Crystal, Space group, Functional, Result
SrCu₆Zn₆, "Immm, No. 71", r²SCAN, ρλ product along the least favorable axis 14.6 ×10⁻¹⁶ Ω m²
NdPdSb, "P6₃/mmc, No. 194", r²SCAN, ρλ product along the least favorable axis 91.5 ×10⁻¹⁶ Ω m²
MoPd₅Zn₄, "P4/mmm, No. 123", r²SCAN, ρλ product along the least favorable axis 17.7 ×10⁻¹⁶ Ω m²
MgGa₃Al₂, "Cmmm, No. 65", r²SCAN, ρλ product along the least favorable axis 7.55 ×10⁻¹⁶ Ω m²
Sc4BBr3Cl2, C2/m, r²SCAN, ρλ product along the least favorable axis 295 ×10⁻¹⁶ Ω m²
HfBi₂, "Pnnm, No. 58", r2SCAN+rVV10, ρλ product along the least favorable axis 121 ×10⁻¹⁶ Ω m²
MnRh₂O₆, "P4₂/mnm, No. 136", r2SCAN+U, ρλ product along the least favorable axis 117 ×10⁻¹⁶ Ω m²; spin polarisation of the current 54 %
TiW, "P2₁/m, No. 11", r²SCAN, ρλ product along the least favorable axis 9.49 ×10⁻¹⁶ Ω m²
Y₃RuPt₂In₂Sn, "Amm2, No. 38", r²SCAN, ρλ product along the least favorable axis 31.0 ×10⁻¹⁶ Ω m²
ScHf₄Fe₅, "P4/mmm, No. 123", r²SCAN, ρλ product along the least favorable axis 30.1 ×10⁻¹⁶ Ω m²
ThSb₂, "P4/nmm, No. 129", r2SCAN+rVV10, ρλ product along the least favorable axis 44.6 ×10⁻¹⁶ Ω m²
NiPtAu, "I4mm, No. 107", r²SCAN, ρλ product along the least favorable axis 20.4 ×10⁻¹⁶ Ω m²
Ca₃Y₃MgS₈, "R-3m, No. 166", r²SCAN, ρλ product along the least favorable axis 41.1 ×10⁻¹⁶ Ω m²
Sc3Rh2IrSn3, P-62m, r²SCAN, ρλ product along the least favorable axis 19.7 ×10⁻¹⁶ Ω m²
La6ZnBi2, P-62m, r2SCAN+rVV10, ρλ product along the least favorable axis 67.0 ×10⁻¹⁶ Ω m²; spin polarisation of the current 73 %
YIr6Ge3Si, P-6m2, r²SCAN, ρλ product along the least favorable axis 28.7 ×10⁻¹⁶ Ω m²
Ti₃C₂N, "Immm, No. 71", r²SCAN, ρλ product along the least favorable axis 12.3 ×10⁻¹⁶ Ω m²
TiRhSi, "P-62m, No. 189", r²SCAN, ρλ product along the least favorable axis 28.0 ×10⁻¹⁶ Ω m²
BaSr2Au8Sn3, C2/m, r²SCAN, ρλ product along the least favorable axis 28.4 ×10⁻¹⁶ Ω m²
MgAg₃In, "P2₁/c, No. 14", r²SCAN, ρλ product along the least favorable axis 17.4 ×10⁻¹⁶ Ω m²
Ca₄IrSn₈, "Pmm2, No. 25", r²SCAN, ρλ product along the least favorable axis 57.1 ×10⁻¹⁶ Ω m²
PdIrBr₆, "C2/m, No. 12", r2SCAN+rVV10, ρλ product along the least favorable axis 509 ×10⁻¹⁶ Ω m²
La₂Pd₄PtSn₃, "P-4m2, No. 115", r²SCAN, ρλ product along the least favorable axis 49.4 ×10⁻¹⁶ Ω m²
Ca3Au4Al2, C2/m, r²SCAN, ρλ product along the least favorable axis 26.7 ×10⁻¹⁶ Ω m²